Computed values

Compound; Symmetry; Theory; Result
monoclinic C5H5Cl2CuNO; P21/c; r²SCAN+rVV10; elastic modulus c46 -6.2 GPa
triclinic C18H14F4I2N2S2; P-1; r²SCAN+rVV10; "elastic modulus c11 16.2 GPa; elastic modulus c12 2.2 GPa; elastic modulus c13 5.3 GPa; elastic modulus c22 18.8 GPa; elastic modulus c23 8.6 GPa; elastic modulus c33 22.1 GPa"
monoclinic CaMoSbO6; C2/c; r²SCAN+U; "elastic modulus c44 38.3 GPa; elastic modulus c55 44.0 GPa; elastic modulus c66 63.7 GPa; elastic modulus c15 -15.5 GPa; elastic modulus c25 12.1 GPa; elastic modulus c35 1.3 GPa"
ZnSc2O4; Fd-3m; r2SCAN meta-GGA; "elastic modulus c11 248 GPa; elastic modulus c12 123 GPa; elastic modulus c44 95.0 GPa"
orthorhombic FeRh5Ga6; Immm; r2SCAN meta-GGA; "elastic modulus c44 89.9 GPa; elastic modulus c55 63.6 GPa; elastic modulus c66 93.0 GPa"
L12 ZrRh3; -; r2SCAN meta-GGA; "elastic modulus c11 345 GPa; elastic modulus c12 173 GPa; elastic modulus c44 151 GPa"
monoclinic Sr3Al2N4; C2/c; r2SCAN meta-GGA; elastic modulus c46 12.0 GPa
rhombohedral GeP2S6; R3; r²SCAN+rVV10; elastic modulus c15 2.1 GPa
monoclinic lanthanum pyrosilicate; P21/c; r2SCAN meta-GGA; elastic modulus c46 -29.1 GPa
rhombohedral ZrSnO3; R-3; r²SCAN+rVV10; elastic modulus c15 -3.6 GPa
orthorhombic NbW3S8; Pmm2; r²SCAN+rVV10; "elastic modulus c44 13.3 GPa; elastic modulus c55 88.5 GPa; elastic modulus c66 13.4 GPa"
LaMgPd2Al; I-4m2; r2SCAN meta-GGA; "elastic modulus c11 110 GPa; elastic modulus c12 74.2 GPa; elastic modulus c13 76.8 GPa; elastic modulus c33 116 GPa; elastic modulus c44 22.5 GPa; elastic modulus c66 15.2 GPa"